Simulation summary

r2SCAN gives ZrNb4S8 (P63/mmc, #194) a volume of the unit cell of 501.5 Å³, a number of formula units Z of 2 and a volume per atom of 19.29 Å³. PBE gives Mn3Co (Pm-3m) (remark: doubtful) a volume of the unit cell (4 atoms) of 42.19 Å³ and a volume per atom of 10.55 Å³.